Calculated properties

compound; symmetry; system; method; result
orthorhombic Sr7GeN6(1 1 2) surface; Pbcn; outermost layer 2 Sr (out of Sr3N), subsurface SrN (out of Sr3N) and Sr; r²SCAN; "energy of occupied surface states above the valence band maximum 0.18 eV; unoccupied surface-state position below the conduction band edge 1.18 eV; direction-averaged surface stress (tensile positive) 1.2 N/m"
KMnSb; P4/nmm; at 300 K; r²SCAN+rVV10; "κL 3.6 W m⁻¹ K⁻¹; lattice thermal conductivity κl in the absence of isotopic disorder 3.6 W m⁻¹ K⁻¹; polycrystalline lattice thermal conductivity (100 nm grain size) 2.4 W m⁻¹ K⁻¹; lattice thermal diffusivity 2.6 mm²/s; volumetric heat capacity at constant volume 1.39 MJ/(m³ K); mode-heat-capacity-weighted average anharmonic linewidth as a percentage of frequency 1.1"